Calculated properties

Ce2NBr3 (space group I4_1/a)
functional: r2SCAN+U
EFG Vzz (N): 0.70 ×10²¹ V/m²
asymmetry parameter η of the N EFG tensor: 0.97
unsigned quadrupole coupling constant (QCC) of N: 0.344 MHz
highest N NQR frequency: 0.341 MHz

K3LiNp2S6 (space group C2/m)
functional: r2SCAN+rVV10
EFG Vzz (Li): 0.031 ×10²¹ V/m²
asymmetry parameter η of the Li EFG tensor: 0.34
unsigned quadrupole coupling constant (QCC) of Li: 0.030 MHz
highest Li NQR frequency: 0.015 MHz

Cs2InAs (space group Amm2)
functional: r2SCAN+rVV10
EFG Vzz (In): 30.1 ×10²¹ V/m²
asymmetry parameter η of the In EFG tensor: 0.31
unsigned quadrupole coupling constant (QCC) of In: 562 MHz
highest In NQR frequency: 92.9 MHz
EFG Vzz (As): -3.46 ×10²¹ V/m²
asymmetry parameter η of the As EFG tensor: 0.51

LaAg2Zn10 (space group Fmmm)
functional: DFT-r2SCAN
EFG Vzz (La): 6.90 ×10²¹ V/m²
asymmetry parameter η of the La EFG tensor: 0.72
unsigned quadrupole coupling constant (QCC) of La: 34.4 MHz
highest La NQR frequency: 6.95 MHz
EFG Vzz (Ag): -3.40 ×10²¹ V/m²
asymmetry parameter η of the Ag EFG tensor: 0.76